First-principles data

According to PBEsol+DMFT, a (100) film of SrCuO2 (about 9 Å thick, with Zn for the outermost Cu) has a linear specific heat coefficient γ of 1.716 mJ/(mol K²).